Computed values

Crystal & Space group & Case & Method & Remark & Energy of cleavage [J/m2] \\
\hline
alpha-tin monoxide & P4/nmm, #129 & atomically thin sheet, 3-layer & r²SCAN+rVV10 & - & 0.5 \\
trigonal CuI (copper iodide) & P3m1, #156 & atomically thin sheet, 2-layer & PBE+D3(BJ) & - & 0.3 \\
Janus SnSSe & P3m1, #156 & atomically thin sheet, 2-layer & PBEsol+D3 & - & 0.4 \\
BN & P-6m2 & sheet, 2 layers & non-SCC DFTB+LJ (tight binding) & doubtful: it includes the strain energy of another functional's geometry & 0.6 \\
trigonal CdBrI & P3m1, #156 & atomically thin sheet, 4-layer & PBE+D3(BJ) & - & 0.2 \\
Sb4SeTe5 & Cm & sheet, 2 layers & PET-OMat-S+D3(BJ) (machine-learned potential) & - & 0.4 \\
rhombohedral BiSbSe$_2$Te & R$\bar{3}$m, #166 & atomically thin sheet, 2-layer & PBE+D3(BJ) & - & 0.4 \\
tolbachite (CuCl2) & C2/m & sheet, 2 layers & PBE+D3(BJ) & doubtful: the reference from which the result counts may be unsound & 0.1 \\
monoclinic W$_2$SSe$_3$ & P2$_1$/m, #11 & atomically thin sheet, 2-layer & MACE-MPA-0+D3(BJ) (machine-learned potential) & - & 0.5 \\
Ge2SSe & P21/m & sheet, 2 layers & LDA & - & 0.6 \\
rhombohedral InSbTe$_3$ & R3m, #160 & atomically thin sheet, 1L & PBE+D3(BJ) & - & 0.5 \\
rhombohedral InGaSe$_2$ & R3m, #160 & atomically thin sheet, 2-layer & PBE+D3(BJ) & - & 0.3 \\
rhombohedral BiSbI$_6$ & R3, #146 & atomically thin sheet, 3-layer & MACE-MPA-0+D3(BJ) (machine-learned potential) & - & 0.2 \\
rhombohedral InGaSeTe & R3m, #160 & atomically thin sheet, 3-layer & PBE+D3(BJ) & - & 0.3 \\
Nb3Se2S4 & P1 & sheet, 1 layer & PBE+D3(BJ) & - & 0.6 \\
monoclinic PbGeO$_2$ & Pc, #7 & atomically thin sheet, 1L & rev-vdW-DF2 & - & 0.3 \\
trigonal HfSSe & P3m1, #156 & atomically thin sheet, 2-layer & MACE-MPA-0+D3(BJ) (machine-learned potential) & - & 0.4 \\
3R-indium monoselenide & - & atomically thin sheet, 2-layer & PET-OMAD-S+D3(BJ) (machine-learned potential) & - & 0.5 \\
monoclinic W$_2$MoS$_3$Se$_3$ & Cm, #8 & atomically thin sheet, 2-layer & r²SCAN+D3(BJ) & - & 0.5 \\
1T-hafnium diselenide & P$\bar{3}$m1, #164 & atomically thin sheet, 2-layer & PBE+D3(BJ) & - & 0.5 \\
monoclinic Bi$_5$SbTe$_9$ & Cm, #8 & atomically thin sheet, 2-layer & PET-MAD-S 1.6+D3(BJ) (machine-learned potential) & - & 0.3 \\
monoclinic NbMoS$_4$ & Cm, #8 & atomically thin sheet, 1L & r²SCAN+D3(BJ) & - & 0.5 \\
HfZrP2Cl2 & Pm & sheet, 2 layers & PBE+D3(BJ) & - & 0.4 \\
ZrTiSe3Te & Pm & sheet, 1 layer & PBE+D3(BJ) & - & 0.5 \\
rhombohedral In$_2$TeSe & R3m, #160 & atomically thin sheet, 2-layer & PET-OMat-S+D3(BJ) (machine-learned potential) & - & 0.3 \\
1T-hafnium disulfide & P$\bar{3}$m1, #164 & atomically thin sheet, 2-layer & PET-OMAD-S+D3(BJ) (machine-learned potential) & - & 0.7 \\
tetragonal GeS$_2$ (germanium disulfide) & P4$_2$/nmc, #137 & atomically thin sheet, 1L & PBE+D3(BJ) & - & 0.3 \\
rhombohedral Mn$_2$SbPSe$_6$ & R3, #146 & atomically thin sheet, 1L & rVV10 & - & 0.4 \\
tetragonal PbZnO$_2$ & P4mm, #99 & atomically thin sheet, 2-layer & r²SCAN+rVV10 & - & 0.4 \\
C & R-3m & sheet, 1 layer & LDA & - & 0.1 \\
monoclinic HfSnS$_2$Se$_2$ & P2/m, #10 & atomically thin sheet, 2-layer & PBE+D3(BJ) & - & 0.4 \\
hexagonal MoSSe & P6$_3$mc, #186 & atomically thin sheet, 4-layer & PBE+D3(BJ) & - & 0.7 \\